We ran r2SCAN on tetragonal Ti3Pd2 (No. 123) and found that its net magnetic moment is 0.51 μB/formula unit.
When Ti2NbAl5 (P4/mmm) is calculated with r2SCAN (remark: the magnetic order is undecided), the total spin moment is 0.29 μB per formula unit.
We ran r2SCAN on monoclinic Y2GeO5 (No. 12) and found that its net moment is 0.00 μB/formula unit.
When trigonal CsHgCrBr6 (No. 149) is calculated with r²SCAN+U+rVV10, the net magnetic moment is 0.00 μB/formula unit.
When monoclinic AgMnBr3 (No. 12) is calculated with HISS (remark: other calculations of this phase find no net moment), the total magnetic moment is 5.0 μB per formula unit.
We ran r²SCAN+rVV10 on monoclinic PuCBr (No. 12) and found that its total magnetic moment per formula unit is 0.00 μB.
When orthorhombic CoFe (No. 51) is calculated with HSE06 (remark: not the ground state), the total spin moment per formula unit is 4.62 μB.
When tetragonal LiTaN2 (No. 141) is calculated with r2SCAN, the net magnetic moment is 0.00 μB/formula unit.
We ran r²SCANh on monoclinic Lu2CdSnO6 (No. 6) and found that its magnetic moment per formula unit is 0.00 μB.
We ran LDA (VWN) on Nb3CrC4 (Pm-3m) (remark: another spin order may be lower) and found that its total magnetic moment is 1.95 μB per formula unit.
When orthorhombic MnCo6 (No. 63) is calculated with vdW-DF-cx (remark: doubtful; another spin order may be lower), the total spin moment is 5.90 μB/formula unit.
We ran r²SCAN+U on trigonal BiCr2O6 (No. 162) and found that its net moment per formula unit is 3.1 μB.
When hexagonal LaCo4B (No. 191) is calculated with PBE, the total magnetic moment is 3.41 μB/formula unit.
We ran r2SCAN on triclinic MnInSi (No. 2) (remark: the magnetic order is undecided) and found that its total magnetic moment per formula unit is 2.11 μB.
When D022 TaPd3 is calculated with r2SCAN, the total spin moment is 0.00 μB/formula unit.
We ran r2SCAN on orthorhombic Na2BO2(OH) (No. 62) and found that its magnetic moment is 0.00 μB/formula unit.